Computed values

Compound, Symmetry, System, Functional, Result
CuNb₃O₈ (0 0 1), P2₁/c, "terminated by O over O, from the bulk band edges", HSE06, surface ionization potential (IP) 7.3 eV
Cu₉Ga₂Ge, P4/mmm, -, r²SCAN, real part of the dielectric constant at a wavelength of 633 nm -18; imaginary part of the relative permittivity at 633 nm 11
Zr₈TaSi₇O₃₂, I4̄, -, PBE0, calculated electronic band gap 2.0 eV
Ag₂NiPdF₆, P1̄, -, r2SCAN+U, shear modulus 13.6 GPa; E-modulus 37.7 GPa; Poisson ratio (ν) 0.39; mass per unit volume 6.13 g/cc; hydrostatic bulk modulus 51.7 GPa; A_U 2.2